PtFe3 in Cmcm | r2SCAN | ħω_p (intraband, unscreened) 5.76 eV | minimum Drude plasma frequency over polarization directions 5.69 eV | localized surface plasmon resonance quality factor −ε_1/ε_2 at 633 nm 0.32 | fraction of incident sunlight absorbed by an opaque specimen 34 % | VLT (10 nm film) 25 % | bandwidth of hyperbolic dispersion 0.00 eV
Ca8Mg2Sn in Immm | r2SCAN | ħω_p (intraband, unscreened) 2.38 eV | minimum Drude plasma frequency over polarization directions 2.02 eV | lowest plasmon frequency 9.13 eV | localized surface plasmon resonance quality factor −ε_1/ε_2 at 633 nm 0.69 | fraction of incident sunlight absorbed by an opaque specimen 38 % | VLT (10 nm film) 47 %
Pd5Sr2Si4 in Cmce | r2SCAN | ħω_p (intraband, unscreened) 2.94 eV | minimum Drude plasma frequency over polarization directions 2.37 eV | lowest plasmon frequency 14.32 eV | localized surface plasmon resonance quality factor −ε_1/ε_2 at 633 nm 0.13 | fraction of incident sunlight absorbed by an opaque specimen 48 % | VLT (10 nm film) 36 %
Y5AgZn2 in I4/mcm | r2SCAN | ħω_p (intraband, unscreened) 2.06 eV | minimum Drude plasma frequency over polarization directions 1.89 eV | lowest plasmon frequency 12.51 eV | localized surface plasmon resonance quality factor −ε_1/ε_2 at 633 nm 0.83 | fraction of incident sunlight absorbed by an opaque specimen 37 % | VLT (10 nm film) 42 %